First-principles data

compound  symmetry  theory  Sommerfeld parameter γ [mJ/(mol K²)]
hexagonal BiIn2Ni3  P-6m2  PBEsol+DMFT  6.336
ScRhPtAu  Pmmm  PBEsol+DMFT  9.104